DFT results

BaSnS3 in Pnma; r²SCAN; net moment 0.00 μB/formula unit
Cs6PbSe4 in P63mc; r²SCAN+rVV10; magnetic moment 0.00 μB per formula unit
RbTaOF4 in Immm; r²SCAN+rVV10; total magnetic moment 0.00 μB per formula unit
ScHfCu2 in P4/mmm; r²SCAN; magnetic moment 0.35 μB/formula unit
Ti3HgC2 in P63/mmc; r²SCAN; magnetic moment 0.00 μB per formula unit
uvarovite (Ca3Cr2Si3O12); MS2 (remark: in its own antiferromagnetic order); net moment 0.00 μB/formula unit
LiScRu4Sb2 in R-3m; r²SCAN; net moment per formula unit 0.00 μB
Fe2RhPt in I4/mmm; r²SCAN; magnetic moment 0.00 μB/formula unit
Co2Pt in Pnma; HSE06 (remark: doubtful: the cells may be in different spin or electronic states, so their differences needn't come from the stated change); total spin moment per formula unit 4.54 μB
Ga2GeO5 in P-1; HSE06; magnetic moment per formula unit 0.00 μB
CoNi4Ag3 in P4mm; r²SCAN (remark: another spin order may be lower); net moment 4.38 μB/formula unit
Cu3ScSe3 in R-3; r²SCAN; magnetic moment per formula unit 0.00 μB
zinc hexafluorostannate in Fm-3m; r²SCAN; magnetic moment per formula unit 0.00 μB
YPt5Si in P4/mmm; r²SCAN; magnetic moment 0.00 μB/formula unit
pentalithium aluminate in I-42m; r²SCAN; magnetic moment per formula unit 0.00 μB
BaCa2Ru2O7 in Cmc21; r²SCAN+rVV10 (remark: the magnetic order is undecided); magnetic moment 4.00 μB/formula unit
CaMgW2O8 in P21/c; HSE06; net moment per formula unit 0.00 μB
CsLaZnTe3 in Cmcm; r²SCAN; net moment per formula unit 0.00 μB
WC-type zirconium monosulfide; r²SCAN; net magnetic moment per formula unit 0.00 μB
NaMn3Si3 in P63/m; r²SCAN (remark: the magnetic order is undecided); total spin moment 9.30 μB/formula unit
CoMnSi2N4 in C2; r²SCAN; net magnetic moment per formula unit 0.00 μB
Al2Si2O5(OH)4 in P1; r²SCAN+rVV10; magnetic moment 0.00 μB per formula unit
FeCo2Ni in I-4m2; HISS (remark: doubtful: the run may have ended in a false, metastable or unconverged electronic or spin state); total spin moment 7.12 μB/formula unit
Sr2Mn(CO3)F5 in P21/c; r²SCAN+U (remark: the magnetic order is undecided); magnetic moment 4.00 μB/formula unit